First-principles data

- ordered Hf0.5Zr1.5Zn [P4mm, No. 99]: GGA-PBEsol volume of the conventional unit cell 117.2 Å³, number of atoms in the cell 6
- NaBO2 [R-3c]: r²SCAN volume of the conventional unit cell (hexagonal axes) 772.6 Å³, number of formula units Z 18
- Ta3Mo3ZnGe [R3]: PET-OMAD-S (machine-learned potential) volume of the conventional unit cell (hexagonal axes, 24 atoms) 376.2 Å³
- CaSnF4 [P4/nmm, No. 129]: PET-MAD-S 1.6+D3(BJ) (machine-learned potential) volume of the conventional unit cell (12 atoms) 174.0 Å³, volume per atom 14.50 Å³
- Ba2Hg3Sn [Cm, No. 8]: r²SCAN volume of the conventional unit cell (Z = 2) 383.2 Å³, volume per atom 31.93 Å³
- Cs2FeBrF6 [I4/mmm]: GGA-PBEsol volume of the conventional unit cell 396.8 Å³, number of formula units Z 2, volume per atom 19.84 Å³
- Sc4Te3S2 [C2/m]: r²SCAN volume of the conventional unit cell (18 atoms) 454.5 Å³, volume per atom 25.25 Å³
- SrInAlGe2 [P3m1, No. 156]: r²SCAN volume of the conventional unit cell (5 atoms) 125.1 Å³
- glaserite-type Na3Fe(PO4)2: r2SCAN+U volume of the conventional unit cell (56 atoms) 631.1 Å³
- NaCeGa4S8 [Fddd]: r²SCAN volume of the conventional unit cell (224 atoms) 5053 Å³
- In2Au6SnSb [Pmm2]: GGA-PBEsol volume of the conventional unit cell 207.2 Å³, number of formula units Z 1, volume per atom 20.72 Å³
- HgZnSe2 [Cm, No. 8]: Stillinger-Weber (force field) volume of the conventional unit cell 405.0 Å³, number of formula units Z 4